{"compound": "tetragonal CrZn", "space_group": "P4/mmm, No. 123", "method": "DFT (PBE)", "total spin moment [μB/formula unit]": 0.00}